Task: estimate the PET-MAD-S 1.6 (machine-learned potential) result for TiRh4ZnInGa (I-4m2).
Answer: volume of the conventional unit cell (32 atoms) 464.4 Å³ and volume per atom 14.51 Å³

Q: What does r2SCAN meta-GGA give for Ir<sub>32</sub>PdIn<sub>15</sub>B<sub>32</sub> (C2/m, #12)?
A: The volume of the conventional unit cell (160 atoms) is 2008 Å³.

Task: estimate the DFT (PBEsol) result for Ti8Hg (I4/mmm).
Answer: volume of the conventional unit cell 304.5 Å³ and number of atoms in the cell 18

Q: What does optB88-vdW give for tetragonal tungsten silicide?
A: The volume of the conventional unit cell is 82.74 Å³ and the number of formula units Z is 2.

Q: What does r2SCAN meta-GGA give for YAgO<sub>2</sub> (R-3m, #166)?
A: The volume of the conventional unit cell (hexagonal axes, Z = 3) is 197.9 Å³.

Q: What does r2SCAN+rVV10 give for Cs<sub>3</sub>(PF<sub>6</sub>)Te (P4/mbm, #127)?
A: The volume of the conventional unit cell is 640.9 Å³, the number of formula units Z is 2 and the volume per atom is 29.13 Å³.

Task: estimate the DFT (PBE) result for MgCd2HgTe4 (Amm2).
Answer: volume of the conventional unit cell (16 atoms) 575.0 Å³

Task: estimate the SevenNet-l3i5 (machine-learned potential) result for SrCaNb<sub>2</sub>O<sub>6</sub> (P4/mmm, #123).
Answer: volume of the conventional unit cell (10 atoms) 134.8 Å³